First-principles data

Compound & Symmetry & Theory & Result \\
\hline
Rb$_2$H$_2$Se & C2/c & r2SCAN+rVV10 & magnitude of C$_Q$(H) 0.210 MHz; highest nuclear quadrupole resonance frequency of hydrogen 0.158 MHz; electric field gradient V$_{zz}$ at Se -0.79 ×10²¹ V/m²; EFG asymmetry parameter η at the Se site 0.19 \\
AEL-type AlPO$_4$ & - & DFT-r2SCAN & mean Bader atomic volume of aluminum 3.5 Å^3; mean Bader atomic volume of phosphorus 2.6 Å^3; mean Bader atomic volume of oxygen 18.7 Å^3 \\
Ba3Pd4Zn2In2 & P-3m1 & DFT-r2SCAN & reflectivity at 450 nm 49 %; reflectivity at 550 nm 57 %; reflectivity at 633 nm 61 %; reflectivity at 650 nm 61 % \\
Na5SiP3 & P21/c & DFT-r2SCAN & elastic constant C$_{46}$ -1.1 GPa \\
Zn$_3$MnSe$_4$ & P$\bar{4}$3m & DFT-r2SCAN & mean local plus induced spin moment per Mn atom 5 μ_B \\
ZnFe2(AsO4)2(OH)2 & P21/c & DFT-HSE06 & calculated electronic band gap 4.2 eV \\
Ba$_3$ZnO$_4$ & R$\bar{3}$c & DFT-r2SCAN & heat capacity per unit mass at constant volume and 298 K 0.330 J/(g K) \\
SrMn$_2$S$_4$ & Fdd2 & r2SCAN shifted to the HSE06 gap & refractive index at 589 nm for light polarized along a 3.73; refractive index n$_b$ at 589 nm 2.32; RI at 589 nm (along c) 2.78 \\